Compound & Symmetry & Method & Remark & Result \\
\hline
Ca$_{2}$NbO$_{3}$N & Cmc2$_{1}$, no. 36 & r²SCAN & signs depend on the cell's orientation & ionic contribution to the Pockels coefficient r$_{33}$ 11.9 pm/V; ionic contribution to the Pockels coefficient r$_{13}$ 2.98 pm/V; ionic contribution to the Pockels coefficient r$_{23}$ 2.62 pm/V; ionic contribution to the Pockels coefficient r$_{51}$ 1.26 pm/V; ionic contribution to the Pockels coefficient r$_{42}$ 1.29 pm/V \\
Ti2CuIn & P4/mmm & r²SCAN & - & E$_{form}$ -0.18 eV atom⁻¹ \\